## ordered Na0.5Li0.5BaF3 (Fm-3m)
DFT-PBE results
formation energy: -3.4 eV per atom

## Ir3Ru2Si10 (I4/mmm)
SCAN results
remark: doubtful: it includes the strain energy of another functional's geometry
formation energy: -0.5 eV per atom

## AlInO3 (P63/mmc)
DFT (r2SCAN) results
formation energy: -2.5 eV per atom

## SrCo2S2 (I4/mmm), no spin
DFT (r2SCAN) results
formation energy: -0.8 eV per atom

## Nb2S2IBr (Imm2)
r2SCAN+rVV10 results
formation energy: -1.1 eV per atom

## GaOF (Pna21)
r2SCAN+D4 results
formation energy: -2.4 eV per atom

## Ni2Cu3 (Immm)
MACE-MPA-0 (machine-learned potential) results
formation energy: 0.0 eV per atom

## tetragonal BaNi2As2 (I4/mmm)
r2SCAN+rVV10 results
formation energy: -0.8 eV per atom

## AuPt2Y (P4/mmm)
DFT (r2SCAN) results
formation energy: -1.0 eV per atom

## SnTl2CuRh2 (Cmmm)
DFT (r2SCAN) results
formation energy: -0.1 eV per atom

## zinc-blende CdSe (F-43m)
DFT-PBE results
remark: doubtful: it includes the strain energy of another functional's geometry
formation energy: -0.6 eV per atom
measured: CdSe (hexagonal, P63mc): formation enthalpy = -136 kJ/mol

## VFeN2 (P63/mmc)
DFT (r2SCAN) results
formation energy: -0.6 eV per atom

## LiAsF6 (lithium hexafluoroarsenate) (R-3)
SCAN results
remark: doubtful: it includes the strain energy of another functional's geometry
formation energy: -2.5 eV per atom

## LuIrB2 (Pnma)
DFT (r2SCAN) results
formation energy: -0.8 eV per atom

## CuBa2O2Br (R-3m)
DFT (r2SCAN) results
formation energy: -2.3 eV per atom

## TcTiLi4O6 (C2/m)
DFT (r2SCAN) results
formation energy: -2.4 eV per atom

## VMoTiC2 (R3m)
DFT-PBE results
formation energy: -0.5 eV per atom

## RaLiF3 (P4/nmm)
r2SCAN0 results
formation energy: -3.7 eV per atom

## Li4HCl3 (Pm-3m)
DFT-PBE results
formation energy: -1.4 eV per atom

## Cu2PtRh (P4/mmm)
DFT-PBEsol results
formation energy: 0.1 eV per atom

## CoGe2 (cobalt digermanide) (Fm-3m)
DFT (r2SCAN) results
formation energy: 0.0 eV per atom

## PdBrCl (P21/m)
r2SCAN+rVV10 results
formation energy: -0.5 eV per atom

## ordered Ti0.5Zr0.5N (P-6m2)
DFT-PBEsol results
formation energy: -1.8 eV per atom

## PbLi2GeO4 (I-42m)
DFT (r2SCAN) results
formation energy: -1.9 eV per atom